DFT results

olivine-type Mn₂SiS₄ (Pnma, orthorhombic) by DFT (r2SCAN) → net spin moment 0.00 Bohr magnetons per atom